Calculated properties

Task: estimate the a calculation of effective masses (r2SCAN on HSE06's structure, without spin-orbit coupling) result for Ca2Si [Fm-3m].
Answer: average hole effective mass 2.21 m0, electron density-of-states effective mass 0.97 m0, effective electron mass m_n* in the direction of lowest mass 0.49 m0, largest principal value of the conduction-band effective mass tensor 0.49 m0, CB to CB+1 separation ΔE at the CBM k-point 1.34 eV and valence-band DOS effective mass 20.34 m0

Q: What does r2SCAN+rVV10, averaged at 300 K give for monoclinic In2SeS [C2]?
A: The average hole effective mass is 0.46 m0.